DFT results

Li2O2 (space group Pnma) by r²SCAN -> entropy of lattice vibrations at 50 K 1.2 J/(mol K), entropy of lattice vibrations at 100 K 8.4 J/(mol K), entropy of lattice vibrations at 200 K 34.4 J/(mol K), entropy of lattice vibrations at 298 K 60.0 J/(mol K), entropy of lattice vibrations at 600 K 118.8 J/(mol K), entropy of lattice vibrations at 1000 K 166.8 J/(mol K); vs measured: Li2O2 (P63/mmc): standard entropy 56.48 J/(mol K) (298 K)
orthorhombic lithium beryllium boride (LiBeB$_{14}$) (space group #74) by r²SCAN -> energy above the convex hull 7 meV/atom, E$_{coh}$ 5.87 eV per atom, electronic DOS g(E$_{F}$) 0.15 per eV per atom, bare electronic specific heat coefficient γ 5.6 mJ/(mol K²), ρ 2.35 g/cc
monoclinic Ti-Pd-In compound TiPd$_{3}$In (space group #15) by r²SCAN -> energy above the convex hull 13 meV/atom, E$_{coh}$ 4.49 eV per atom, electronic DOS g(E$_{F}$) 0.54 per eV per atom, bare electronic specific heat coefficient γ 6.40 mJ/(mol K²), ρ 10.05 g/cc
monoclinic barium aluminum sulfide (Ba$_{2}$AlS$_{4}$) (space group #11) by r2SCAN+rVV10 -> energy above the convex hull 90 meV/atom, E$_{coh}$ 4.81 eV per atom, electronic DOS g(E$_{F}$) 0.08 per eV per atom, bare electronic specific heat coefficient γ 1.26 mJ/(mol K²), ρ 3.86 g/cc